First-principles data

crystal  space group  theory  result
RbGaBrCl<sub>2</sub>  #1  LDA  unit cell volume (Z = 2) 299.8 Å³; volume per atom 29.98 Å³
Cs<sub>2</sub>KRbAu<sub>4</sub>Se<sub>4</sub>  #44  PET-MAD-S 1.6 (machine-learned potential)  unit cell volume 826.2 Å³; number of formula units Z 2; volume per atom 34.42 Å³
Zn<sub>2</sub>SmNd  #225  r²SCAN  unit cell volume 407.1 Å³; number of formula units Z 4
tellurium(IV) oxide (TeO<sub>2</sub>)  #43  HSE06+D3  unit cell volume 363.6 Å³; number of atoms in the cell 24
YScCuZn  #129  PBEsol  unit cell volume (8 atoms) 152.4 Å³
CuAu-I Ga<sub>0.5</sub>Al<sub>0.5</sub>As  -  PBEsol  unit cell volume 91.06 Å³; number of atoms in the cell 4
YVGe  #129  MACE-MPA-0 (machine-learned potential)  unit cell volume (Z = 2) 118.3 Å³
C<sub>26</sub>H<sub>19</sub>N<sub>3</sub>O<sub>6</sub>  #5  r2SCAN+rVV10  unit cell volume 1070 Å³; number of formula units Z 2
SrCoPd  #11  r²SCAN  unit cell volume (78 atoms) 1682 Å³; volume per atom 21.57 Å³
WTiSi<sub>2</sub>C<sub>4</sub>  #156  PET-MAD-S 1.6 (machine-learned potential)  unit cell volume (8 atoms) 93.51 Å³
POFCl<sub>2</sub>  #14  rev-vdW-DF2  unit cell volume 420.7 Å³; number of atoms in the cell 20
sodium pentafluoroorthotellurate (NaTeOF<sub>5</sub>)  #2  r2SCAN+rVV10  unit cell volume 224.2 Å³; number of atoms in the cell 16
NaBaHgBi  #216  PET-MAD-S 1.6+D3(BJ) (machine-learned potential)  unit cell volume (Z = 4) 526.9 Å³
potassium niobium oxide (KNbO<sub>3</sub>)  #221  LAK  unit cell volume (Z = 1) 66.66 Å³; volume per atom 13.33 Å³
HfWCSi  #160  PBEsol  unit cell volume (hexagonal axes) 168.0 Å³; number of formula units Z 3
aluminium (Al)  -  HSE06  unit cell volume 65.38 Å³; number of atoms in the cell 4; volume per atom 16.34 Å³